Simulation summary

Calculations on cubic NiGa (space group No. 221) (at the lattice parameters of RuGa) with r²SCAN yield a density of states within about 0.2 eV of the Fermi energy of 0.481 states/eV per atom, a mean magnitude of the group velocity on the Fermi surface of 6.828 10⁵ m/s, a G$_{Hill}$ of 27.57 GPa, a Young's modulus (Voigt–Reuss–Hill average) of 75.19 GPa, an elastic modulus C$_{11}$ of 108.5 GPa and an elastic modulus C$_{12}$ of 83.55 GPa. Calculations on tetragonal Mn$_2$GeO$_6$ (space group No. 136) with r²SCAN+U yield a largest atom-resolved magnetic moment of 2.54 μB, a μ_0M_s of 0.00 T and a lowest energy among non-FM spin configurations, referenced to FM of -18 meV per magnetic atom. With r²SCAN, we obtain for orthorhombic CaSn (space group No. 63) a plasma energy (minimum over polarisation directions) of 2.29 eV, a fraction of incident solar radiation absorbed by a flat surface of 59 %, a −ε$_1$/ε$_2$ at 633 nm of 0.00, a reflectance R at λ = 633 nm of 45 % and a T$_{vis}$ (daylight, 10 nm thick film) of 23 %. Calculations on rhombohedral PbSnSe$_2$ (space group No. 166) with PET-OMAD-S (machine-learned potential) yield an average volume per atom of 27.4 A^3/atom.